Compound & Symmetry & Method & Result \\
\hline
Cu1 Lu1 O1 Te1 & P4/nmm & hybrid DFT (HSE06) & unit cell volume (Z = 2) 145.4 Å³; volume per atom 18.18 Å³ \\
Re1 Tc1 Ti1 & P3m1 & DFT (r2SCAN) & unit cell volume (Z = 4) 176.8 Å³; volume per atom 14.73 Å³ \\
InAlPAs & R3m & MACE-MPA-0 (machine-learned potential) & unit cell volume (hexagonal axes, 12 atoms) 296.9 Å³; volume per atom 24.74 Å³ \\
Cd4MgTe5 & R3m & DFT-PBEsol & unit cell volume (hexagonal axes) 1020 Å³; number of atoms in the cell 30 \\
A15 Mo$_3$Al & - & MACE-MPA-0 (machine-learned potential) & unit cell volume 122.6 Å³; number of atoms in the cell 8 \\
Li2 Mg1 S4 Si1 & I$\bar{4}$ & DFT (r2SCAN) & unit cell volume (Z = 2) 323.1 Å³ \\
In6As5Sb & Pmm2 & DFT (r2SCAN) & unit cell volume (Z = 1) 355.0 Å³; volume per atom 29.58 Å³ \\
Gd1 In3 & Pm$\bar{3}$m & PBE+D3 & unit cell volume (Z = 1) 97.16 Å³ \\
ScTi7Nb8C16 & P-1 & DFT (r2SCAN) & unit cell volume 346.6 Å³; number of atoms in the cell 32 \\
Al2 B2 N1 P3 & C2 & PET-OMAD-S (machine-learned potential) & unit cell volume (16 atoms) 210.8 Å³ \\
baddeleyite-type TiO$_2$ & - & PET-OMat-S (machine-learned potential) & unit cell volume (12 atoms) 119.7 Å³ \\
Li3Cd & Fm-3m & DFT-PBEsol & unit cell volume (Z = 4) 283.0 Å³; volume per atom 17.69 Å³ \\
Mn1 Zn1 & P4/mmm & DFT-PBEsol & unit cell volume (2 atoms) 25.45 Å³; volume per atom 12.72 Å³ \\
ZnBeTe2 & I-42d & DFT (r2SCAN) & unit cell volume 406.7 Å³; number of atoms in the cell 16 \\
Cu3 P1 Se4 & P$\bar{4}$3m & DFT-PBEsol & unit cell volume 161.7 Å³; number of atoms in the cell 8; volume per atom 20.21 Å³ \\
IrRh5Ni3 & P31m & r2SCAN+rVV10 & unit cell volume 115.1 Å³; number of formula units Z 1 \\
L12 LuPd$_3$ & - & DFT-PBE & unit cell volume 68.36 Å³; number of formula units Z 1; volume per atom 17.09 Å³ \\
Si5 Sn1 & P3m1 & DFT (LDA) & unit cell volume 130.5 Å³; number of atoms in the cell 6 \\
Ca1 Sr3 Te8 Y3 & R$\bar{3}$m & r2SCAN+rVV10 & unit cell volume (hexagonal axes) 1547 Å³; number of formula units Z 3 \\
pyrochlore Y$_2$Ti$_2$O$_7$ & Fd$\bar{3}$m & DFT-PBEsol & unit cell volume 1015 Å³; number of formula units Z 8 \\
hcp Al & - & DFT-PBEsol & unit cell volume (2 atoms) 32.68 Å³ \\
Cs2 H2 Se1 Te1 & P1 & SevenNet-0+D3(BJ) (machine-learned potential) & unit cell volume 206.8 Å³; number of formula units Z 1 \\
SnGeSSe & P2/m & DFT (r2SCAN) & unit cell volume 186.8 Å³; number of atoms in the cell 8 \\
BaFe2TiO6 & R3 & PET-OMat-S (machine-learned potential) & unit cell volume (hexagonal axes, 30 atoms) 369.7 Å³; volume per atom 12.32 Å³ \\